Simulation summary

With r2SCAN+rVV10, we obtain for Ba1 Ge1 Ru1 (P4/nmm) a λ at the reflectance dip of 410 nm and a R at the reflectance dip of 36 %.

Calculations on As2 La1 Pd2 (P4/nmm) with r²SCAN yield a λ at the reflectance dip of 630 nm and a R at the reflectance dip of 41 %.